First-principles data

HSE06+SOC run on Al0.9375Ga0.0625P/Al0.25Ga0.75P on GaP(001) finished: CBO (Al0.25Ga0.75P − Al0.9375Ga0.0625P) = 0.431 eV, VBO (Al0.9375Ga0.0625P − Al0.25Ga0.75P) = -0.408 eV, calculated energy gap of Al0.9375Ga0.0625P = 2.203 eV, calculated energy gap of Al0.25Ga0.75P = 2.226 eV
r2SCAN meta-GGA run on monoclinic ZrO2 [P21/c], Mg on Zr's site next to Sr on Zr's site finished: binding energy of the complex for Mg_Zr^2- + Sr_Zr^2- -> (Mg_Zr-Sr_Zr)^4- (positive if bound) = -0.50 eV
r2SCAN meta-GGA run on Cu2MnAlSe4 [I-4] finished: calculated band gap = 0.00 eV
r2SCAN meta-GGA run on AgCu(SeO4)2 [P-1, No. 2] finished: calculated band gap = 0.41 eV
r²SCAN with HSE06 band edges run on α-Si3N4 [P31c, No. 159], V_Si, 6c lattice site at (0.08, 0.51, 0) in reduced coordinates (remark: further charges may be stable) finished: 300 K emission peak width (FWHM) for capture of a VBM hole by the -3 charge state = 0.75 eV
r2SCAN meta-GGA run on GeV4Se4S4 [F-43m, No. 216] finished: Ge 4s PDOS per atom integrated over occupied states = 1.5, occupied Ge 4s band centre relative to EF = -9.41 eV, Ge 4p PDOS per atom integrated over occupied states = 2.0, V 3d PDOS per atom integrated over occupied states = 3.7, occupied V 3d band centre relative to EF = -2.29 eV, Se 4p PDOS per atom integrated over occupied states = 4.5
r²SCAN+rVV10 run on Pm-3m ThRh3(100) on F-43m ScPtSb(100) finished: smallest cross-interface atomic separation = 2.54 Å, interface dipole potential step ΔV = 0.76 eV
PET-OMAD-S (machine-learned potential) run on ordered YSi0.5Ge0.5 [Amm2, No. 38], 3/3 superlattice finished: cell volume per atom = 21.5 A^3/atom
HSE06 hybrid DFT run on (010) EuCl2 surface [Pnma, No. 62], thickness t = 8.8 Å finished: surface EA = 2.00 eV
r2SCAN meta-GGA run on K4Pa3Si4O17 [C2/m, No. 12] finished: E_above_hull = 6 meV/atom, cohesive energy = 6.35 eV per atom, ρ_calc = 4.20 g/cm^3, spin-orbit-corrected formation energy per atom = -3.164 eV per atom
r2SCAN meta-GGA run on TiIr4Ga3 [Pmma, No. 51] finished: perceptual lightness L* = 75, a* = 4, CIE b* = 3, chroma (C*ab) = 5
r²SCAN+D3(BJ) run on InAlS2Se [Cmc21], +1.5% biaxial strain in the (010) plane finished: cell volume per atom = 23.7 A^3/atom
r2SCAN meta-GGA run on Hf2NiCu3In2 [P3m1, No. 156] finished: mean imaginary part of the interband dielectric function from 800 to 2500 nm = 27
r2SCAN meta-GGA run on EuAs2O6 [P-31m, No. 162] finished: density of states at the Fermi level = 0.25 per eV per atom
SG4 run on Ca8Pd3Au [P422] finished: E_form = -0.45 eV per atom
r²SCAN+rVV10 run on C14H8CuN6O2 [P-1, No. 2] finished: E_form = 0.09 eV per atom
r2SCAN meta-GGA run on La2Rh5As2 [P4/mmm, No. 123] finished: rigidity modulus = 52.1 GPa, elastic modulus = 137 GPa, Poisson's ratio = 0.31, ρ_calc = 9.47 g/cm^3, bulk modulus B = 123 GPa, universal anisotropy index A^U = 0.21
r2SCAN meta-GGA run on LuAlO3 [P63/mmc] finished: stiffness matrix element C11 = 294 GPa, stiffness matrix element C12 = 131 GPa, stiffness matrix element C13 = 161 GPa, stiffness matrix element C33 = 309 GPa, stiffness matrix element C44 = 145 GPa
r2SCAN meta-GGA run on Cd7MgSeTe7 [R3m, No. 160] finished: cell volume per atom = 34.2 A^3/atom
r2SCAN meta-GGA run on NbW4Mo3 [Pmmm, No. 47] finished: Vzz at the Nb nucleus = -1.47 ×10²¹ V/m², asymmetry parameter of the electric field gradient at Nb = 0.33, absolute value of eQV_zz/h at the niobium nucleus = 11.4 MHz, highest zero-field quadrupole resonance frequency of the Nb nuclei = 1.88 MHz
r2SCAN meta-GGA run on Cr4Ni [Fmmm, No. 69] finished: density of states at the Fermi level = 0.56 per eV per atom
r2SCAN meta-GGA run on Mn2CoAl [F-43m, No. 216], (110) plane strained biaxially by -1.5% (remark: doubtful: the run may have ended in a false, metastable or unconverged electronic or spin state) finished: ρ_calc = 6.441 g/cm^3, mean nearest-neighbour distance = 2.515 Å, smallest first-neighbour distance of manganese = 2.511 Å, maximum first-shell Mn–neighbour separation r_max = 2.570 Å
r2SCAN meta-GGA run on Cu2FeSiS4 [Pmn21] finished: average Bader charge of Cu = 0.55 e, average Bader charge of Fe = 1.06 e, average Bader charge of Si = 2.61 e, average Bader charge of S = -1.19 e
r2SCAN meta-GGA run on FeP4 [C2221] (remark: without LO-TO splitting) finished: highest phonon wavenumber at q = 0 (without LO–TO splitting) = 524 cm^-1